{"compound": "V4SbTe3", "space_group": "P6_3/mmc, No. 194", "method": "r2SCAN+rVV10", "unit-cell volume (16 atoms) [Å³]": 351.4}
{"compound": "La4SiO2", "space_group": "Cmcm, No. 63", "method": "r2SCAN+rVV10", "volume of the unit cell (28 atoms) [Å³]": 627.8}
{"compound": "Ta4CoNi", "space_group": "Cmme, No. 67", "method": "EAM (force field)", "unit cell volume (Z = 4) [Å³]": 374.0}
{"compound": "KAuCO3", "space_group": "Ibca", "method": "r2SCAN", "cell volume V [Å³]": 694.6, "number of atoms in the cell": 48}
{"compound": "WC-type VN", "space_group": "P-6m2", "method": "PET-OMat-S (machine-learned potential)", "unit cell volume [Å³]": 17.22, "number of atoms in the cell": 2}
{"compound": "germanium", "space_group": "I4/mmm, No. 139", "method": "Tersoff (force field)", "unit cell volume [Å³]": 193.3, "number of atoms in the cell": 8}
{"compound": "strontium peroxide", "space_group": "Immm, No. 71", "method": "vdW-DF2", "unit-cell volume [Å³]": 97.90, "number of formula units Z": 2}
{"compound": "SiC3", "space_group": "Imm2, No. 44", "method": "PET-OMat-S (machine-learned potential)", "unit cell volume [Å³]": 130.4, "number of formula units Z": 4}
{"compound": "YB2Br", "space_group": "I4/mmm, No. 139", "method": "PBE", "unit-cell volume [Å³]": 307.8, "number of formula units Z": 4}
{"compound": "Zn2HfO4", "space_group": "C2/m, No. 12", "method": "r2SCAN", "volume of the unit cell [Å³]": 178.1, "number of formula units Z": 2}
{"compound": "Pb2LaTaO6", "space_group": "R-3", "method": "PBEsol", "cell volume (hexagonal axes) [Å³]": 458.9, "number of formula units Z": 3}
{"compound": "FeCo3", "space_group": "P4/mmm, No. 123", "method": "PET-OMat-S (machine-learned potential)", "volume of the unit cell (4 atoms) [Å³]": 44.39}
{"compound": "A15 V3Ga", "space_group": "Pm-3n", "method": "r2SCAN+rVV10", "conventional cell volume (Z = 2) [Å³]": 110.5}
{"compound": "Sc2RhIn8", "space_group": "P4/mmm", "method": "r2SCAN", "unit cell volume (11 atoms) [Å³]": 243.3}
{"compound": "Mn6Bi3Se2S", "space_group": "C2/m", "method": "HSE06", "remark": "not the ground state", "cell volume V [Å³]": 540.3, "number of atoms in the cell": 24, "volume per atom [Å³]": 22.51}
{"compound": "NaH", "space_group": "Fm-3m", "method": "PBE+SOC", "unit-cell volume (8 atoms) [Å³]": 113.4}
{"compound": "Rb2TiTeS2", "space_group": "C2/m, No. 12", "method": "HSEsol", "unit cell volume (24 atoms) [Å³]": 821.3}
{"compound": "La5Si3", "space_group": "I4/mcm", "method": "revTPSS", "unit cell volume (Z = 4) [Å³]": 869.8}
{"compound": "Fe3GaZn2", "space_group": "P6/mmm, No. 191", "method": "PBEsol", "remark": "not the ground state", "volume of the conventional unit cell [Å³]": 85.90, "number of formula units Z": 1, "volume per atom [Å³]": 14.32}
{"compound": "2H-GaCuO2", "space_group": "P63/mmc", "method": "SevenNet-0 (machine-learned potential)", "unit-cell volume [Å³]": 90.72, "number of formula units Z": 2, "volume per atom [Å³]": 11.34}
{"compound": "MnGaSn", "space_group": "I4/mmm, No. 139", "method": "PET-OMat-S (machine-learned potential)", "unit cell volume [Å³]": 213.9, "number of formula units Z": 4}
{"compound": "Pb3Ge2Sn", "space_group": "P3m1, No. 156", "method": "r2SCAN", "unit cell volume (12 atoms) [Å³]": 408.7}
{"compound": "Au4ZnIn", "space_group": "P2_1/m, No. 11", "method": "r2SCAN", "unit-cell volume [Å³]": 215.5, "number of formula units Z": 2}
{"compound": "As3S2", "space_group": "C2/m", "method": "rev-vdW-DF2", "cell volume (10 atoms) [Å³]": 202.9}
{"compound": "Sc31N32", "space_group": "Pm-3m", "method": "r2SCAN", "volume of the unit cell (63 atoms) [Å³]": 727.0, "volume per atom [Å³]": 11.54}
{"compound": "Li3IrO4", "space_group": "C2/m", "method": "r2SCAN", "unit cell volume (16 atoms) [Å³]": 143.8}
{"compound": "HfTi2Cr2N5", "space_group": "R3m", "method": "HSE12", "volume of the conventional unit cell (hexagonal axes, 30 atoms) [Å³]": 289.0}
{"compound": "NbNiPd", "space_group": "Pmmn, No. 59", "method": "PBEsol", "unit-cell volume [Å³]": 168.1, "number of atoms in the cell": 12}
{"compound": "B2 CuZr", "method": "EAM (force field)", "unit-cell volume [Å³]": 32.47, "number of atoms in the cell": 2}
{"compound": "Pt2TeSe3", "space_group": "P2/m, No. 10", "method": "r2SCAN+D3(BJ)", "unit-cell volume [Å³]": 261.9, "number of formula units Z": 2}
{"compound": "L21 Co2MnSn", "method": "r2SCAN+rVV10", "cell volume (Z = 4) [Å³]": 208.5}
{"compound": "Al3GaS4Se2", "space_group": "Cm, No. 8", "method": "PBEsol", "unit cell volume (20 atoms) [Å³]": 482.6}